First-principles data

Calculations on Fddd TiSi2(010) on I4/mmm Ba2SnO4(001) with r2SCAN+rVV10 with HSE06 band edges (remark: this method failed a lab check: a barrier's change between two metals on one substrate) yield an n-SBH of 0.565 eV and a p-SBH of 3.86 eV.
With HSE06+SOC, we obtain for free carriers (electrons) in AlHg2AgSe4 (I-42m) a S (300 K, doping 1e+18 cm⁻³) of -198 μV K⁻¹ and a S (300 K, doping 1e+19 cm⁻³) of -65 μV K⁻¹.
With r2SCAN+rVV10, we obtain for CsCd2InBr8 (P-1) a number of electrons in occupied 5p states per In atom of 1.5, a number of electrons in occupied 4p states per Br atom of 5.5 and a Br 4p-band center vs. VBM (occupied states) of -1.41 eV.
Calculations on the 2D heterostructure MgAl2Se4/MoTe2 with r2SCAN+rVV10 yield a binding energy per unit area of 14.0 meV Å⁻², an interlayer distance of 3.80 Å and an interfacial dipole shift of -0.0639 eV.
Calculations on Sn5In7 (Pmm2) with vdW-DF3-opt1 (remark: doubtful: it includes the strain energy of another functional's geometry) yield a heat of formation of 0.00 eV atom⁻¹.
With HISS, we obtain for the (11-20) surface of Sc3S2 (R-3m) (film thickness 3.6 Å) a N(E) within ~0.2 eV of EF of 0.868 states/eV per atom.
Calculations on Fr4Na4Te3Se (I4mm) (+3% uniaxial strain along [110]) with DFT (PBEsol) yield a lowest zone-center optical phonon frequency (negative if imaginary) of 26.26 cm⁻¹.
With r2SCAN+rVV10, we obtain for USrRb2Te4 (P2/m) a zz component of the Sr electric-field-gradient tensor in its principal axis system of 1.44 ×10²¹ V/m², a ηQ(Sr) of 0.86, an absolute value of eQV_zz/h at the strontium nucleus of 10.6 MHz and a highest NQR transition frequency for Sr of 1.66 MHz.
With r2SCAN meta-GGA, we obtain for Sc2CuSbO6 (R3) a number of electrons in occupied 3d states per Cu atom of 9.8, a Cu 3d-band center vs. VBM (occupied states) of -0.58 eV, a number of electrons in occupied 3d states per Sc atom of 1.2, a Sc 3d-band center vs. VBM (occupied states) of -5.19 eV, a number of electrons in occupied 5s states per Sb atom of 0.7 and a Sb 5s-band center vs. VBM (occupied states) of -10.13 eV.
Calculations on In15Mg4Sr (P4/mmm) with r2SCAN meta-GGA yield a C11 of 60.4 GPa, a C12 of 34.1 GPa, a C13 of 35.4 GPa, a C33 of 63.0 GPa, a C44 of 10.6 GPa and a C66 of 14.1 GPa.
Calculations on Ba3Ca2Mg7 (R-3m) with r2SCAN meta-GGA yield an ε′(633 nm) of -7.0 and an imaginary part of the relative permittivity at 633 nm of 9.2.
Calculations on NpGdSe4 (Imm2) with r2SCAN+rVV10 yield a minimum Se–Se interatomic distance of 2.73 Å, a distance between the nearest gadolinium and selenium atoms of 2.85 Å and a distance between the nearest neptunium and selenium atoms of 2.85 Å.
With r2SCAN meta-GGA, we obtain for Sn4Ag2Sc3 (C2/m) a number of electrons in occupied 3d states per Sc atom of 1.8, an occupied Sc 3d band center relative to the Fermi level of -1.64 eV, a number of electrons in occupied 4d states per Ag atom of 9.8, an occupied Ag 4d band center relative to the Fermi level of -5.13 eV, a number of electrons in occupied 5s states per Sn atom of 1.5 and an occupied Sn 5s band center relative to the Fermi level of -7.34 eV.
Calculations on C8H4N2S2 (P21/c) (P = 6 GPa) with DFT-LDA yield a harmonic mean of the directional hole effective masses of 1.621 mₑ.
Calculations on HgSrNa2Sb2 (Pmc21) with r2SCAN+rVV10 yield a number of electrons in occupied 5d states per Hg atom of 9.9, a Hg 5d-band center vs. VBM (occupied states) of -7.42 eV, a number of electrons in occupied 5s states per Sb atom of 1.8, a Sb 5s-band center vs. VBM (occupied states) of -8.96 eV, a number of electrons in occupied 5p states per Sb atom of 4.6 and a Sb 5p-band center vs. VBM (occupied states) of -1.79 eV.
With r2SCAN meta-GGA, we obtain for Cd7S5SeTe (R3m) a N(E) within ~0.4 eV of EF of 0.091 states/eV per atom.